First-principles data

When holes in NaAlGe (P4/nmm) is calculated with HSE06 + spin-orbit coupling, the S at carrier concentration 1e+18 cm⁻³ and T = 600 K is 50 μV K⁻¹, the S at carrier concentration 1e+19 cm⁻³ and T = 600 K is 51 μV K⁻¹, the S at carrier concentration 1e+20 cm⁻³ and T = 600 K is 60 μV K⁻¹ and the S at carrier concentration 1e+21 cm⁻³ and T = 600 K is 58 μV K⁻¹.

When electron carriers in InAlN₂ (I-42d) is calculated with r²SCAN + spin-orbit coupling, the S at carrier concentration 1e+18 cm⁻³ and T = 600 K is -382 μV K⁻¹, the S at carrier concentration 1e+19 cm⁻³ and T = 600 K is -195 μV K⁻¹ and the S at carrier concentration 1e+20 cm⁻³ and T = 600 K is -64 μV K⁻¹.

When holes in Sr₄Zn₃F₁₄ (P-62m) is calculated with r²SCAN + spin-orbit coupling (remark: The holes are so heavy that they may hop rather than move in bands, which the calculation assumes), the S at carrier concentration 1e+18 cm⁻³ and T = 600 K is 854 μV K⁻¹, the S at carrier concentration 1e+19 cm⁻³ and T = 600 K is 656 μV K⁻¹, the S at carrier concentration 1e+20 cm⁻³ and T = 600 K is 457 μV K⁻¹ and the S at carrier concentration 1e+21 cm⁻³ and T = 600 K is 256 μV K⁻¹.

We ran r²SCAN + spin-orbit coupling on electron carriers in HoD3-type TmH₃ (remark: The undoped crystal's own electrons and holes change the coefficient by 10 μV/K or more up to 10¹⁹ per cm³ at 300 K, up to 10²⁰ at 600 K and up to 10²⁰ at 900 K, and the second set's often at heavier doping and lower temperature too. Those values, of which some even have their sign reversed, hang on the gap, and on giving electrons and holes the same relaxation time. r2SCAN can close a real gap. In the DFT code and without spin-orbit coupling, HSE06 gives these bands a gap of 0.12 eV) and found that its S at carrier concentration 1e+18 cm⁻³ and T = 600 K is 6 μV K⁻¹, its S at carrier concentration 1e+19 cm⁻³ and T = 600 K is -5 μV K⁻¹ and its S at carrier concentration 1e+20 cm⁻³ and T = 600 K is -72 μV K⁻¹.

When holes in LuAuGe (P6₃mc) is calculated with r²SCAN + spin-orbit coupling (remark: The undoped crystal's own electrons and holes change the coefficient by 10 μV/K or more up to 10²⁰ per cm³ at 300 K, up to 10²⁰ at 600 K and up to 10²⁰ at 900 K, and the second set's often at heavier doping and lower temperature too. Those values, of which some even have their sign reversed, hang on the overlap, and on giving electrons and holes the same relaxation time. r2SCAN can close a real gap), the S at carrier concentration 1e+18 cm⁻³ and T = 600 K is -49 μV K⁻¹, the S at carrier concentration 1e+19 cm⁻³ and T = 600 K is -48 μV K⁻¹, the S at carrier concentration 1e+20 cm⁻³ and T = 600 K is -31 μV K⁻¹ and the S at carrier concentration 1e+21 cm⁻³ and T = 600 K is 33 μV K⁻¹.

When holes in Li2CeN2 (P-3m1) is calculated with r²SCAN + spin-orbit coupling (remark: The undoped crystal's own electrons and holes change the coefficient by 10 μV/K or more up to 10¹⁸ per cm³ at 900 K, and the second set's often at heavier doping and lower temperature too. Those values hang on the gap, and on giving electrons and holes the same relaxation time. r2SCAN usually makes a gap too narrow. HSE06 gives these bands a gap of 2.68 eV), the S at carrier concentration 1e+18 cm⁻³ and T = 600 K is 691 μV K⁻¹, the S at carrier concentration 1e+19 cm⁻³ and T = 600 K is 493 μV K⁻¹, the S at carrier concentration 1e+20 cm⁻³ and T = 600 K is 303 μV K⁻¹ and the S at carrier concentration 1e+21 cm⁻³ and T = 600 K is 163 μV K⁻¹.

When holes in K₂PtTe₂ (Immm) is calculated with r²SCAN + spin-orbit coupling (remark: The undoped crystal's own electrons and holes change the coefficient by 10 μV/K or more up to 10¹⁹ per cm³ at 900 K, and the second set's often at heavier doping and lower temperature too. Those values, of which some even have their sign reversed, hang on the gap, and on giving electrons and holes the same relaxation time. r2SCAN usually makes a gap too narrow. HSE06 gives these bands a gap of 1.39 eV), the S at carrier concentration 1e+18 cm⁻³ and T = 600 K is 775 μV K⁻¹, the S at carrier concentration 1e+19 cm⁻³ and T = 600 K is 581 μV K⁻¹, the S at carrier concentration 1e+20 cm⁻³ and T = 600 K is 384 μV K⁻¹ and the S at carrier concentration 1e+21 cm⁻³ and T = 600 K is 194 μV K⁻¹.

When electron carriers in CaLu₂O₄ (Fd-3m) is calculated with HSE06 + spin-orbit coupling, the S at carrier concentration 1e+18 cm⁻³ and T = 600 K is -469 μV K⁻¹, the S at carrier concentration 1e+19 cm⁻³ and T = 600 K is -274 μV K⁻¹ and the S at carrier concentration 1e+20 cm⁻³ and T = 600 K is -107 μV K⁻¹.

When holes in monoclinic CaGe₂O₅ is calculated with HSE06 + spin-orbit coupling, the S at carrier concentration 1e+18 cm⁻³ and T = 600 K is 783 μV K⁻¹, the S at carrier concentration 1e+19 cm⁻³ and T = 600 K is 585 μV K⁻¹, the S at carrier concentration 1e+20 cm⁻³ and T = 600 K is 387 μV K⁻¹ and the S at carrier concentration 1e+21 cm⁻³ and T = 600 K is 190 μV K⁻¹.

We ran HSE06 + spin-orbit coupling on holes in BaSr5O6 (C2/m) and found that its S at carrier concentration 1e+18 cm⁻³ and T = 600 K is 784 μV K⁻¹, its S at carrier concentration 1e+19 cm⁻³ and T = 600 K is 586 μV K⁻¹, its S at carrier concentration 1e+20 cm⁻³ and T = 600 K is 388 μV K⁻¹ and its S at carrier concentration 1e+21 cm⁻³ and T = 600 K is 194 μV K⁻¹.

We ran HSE06 + spin-orbit coupling on electron carriers in LaMg₃Bi₃ (R-3) and found that its S at carrier concentration 1e+18 cm⁻³ and T = 600 K is -158 μV K⁻¹, its S at carrier concentration 1e+19 cm⁻³ and T = 600 K is -462 μV K⁻¹, its S at carrier concentration 1e+20 cm⁻³ and T = 600 K is -283 μV K⁻¹ and its S at carrier concentration 1e+21 cm⁻³ and T = 600 K is -90 μV K⁻¹.

We ran r²SCAN + spin-orbit coupling on holes in half-Heusler ZrRhSb (remark: The undoped crystal's own electrons and holes change the coefficient by 10 μV/K or more up to 10¹⁸ per cm³ at 900 K, and the second set's often at heavier doping and lower temperature too. Those values hang on the gap, and on giving electrons and holes the same relaxation time. HSE06 gives these bands a gap of 1.49 eV) and found that its S at carrier concentration 1e+18 cm⁻³ and T = 600 K is 634 μV K⁻¹, its S at carrier concentration 1e+19 cm⁻³ and T = 600 K is 437 μV K⁻¹, its S at carrier concentration 1e+20 cm⁻³ and T = 600 K is 249 μV K⁻¹ and its S at carrier concentration 1e+21 cm⁻³ and T = 600 K is 110 μV K⁻¹.